First-principles data

Mg2HfZr7Zn2 (I4mm), +3% uniaxial strain along [001]; r2SCAN; mean transverse strain -1.170 %
Rb2VBr5 (I4mm), uniaxial strain ∥ [001]: -0.8%; r2SCAN; mean transverse strain 0.320 %
ordered Sc0.5In0.5N (P3m1), uniaxial strain ∥ [1-100]: -3%; r2SCAN; mean transverse strain 1.136 %
Mg4Sc5Ni (P4/mmm), +2% uniaxial strain along [001]; r2SCAN; mean transverse strain -0.665 %
KGdTe2 (R-3m), uniaxial strain ∥ [0001]: +0.8%; PBEsol; mean transverse strain -0.207 %
LiNbO3-type magnesium titanate, uniaxial strain ∥ [0001]: -1%; r2SCAN; mean transverse strain 0.221 %
ZnCdTe2 (P-4m2), -1.5% uniaxial strain along [110]; r2SCAN; mean transverse strain 0.571 %
Na3WO3F3 (R3), uniaxial strain ∥ [0001]: -1.2%; r2SCAN; mean transverse strain 0.299 %
Zr2AgNi3In2 (P-4m2), -1.5% uniaxial strain along [001]; r2SCAN; mean transverse strain 0.640 %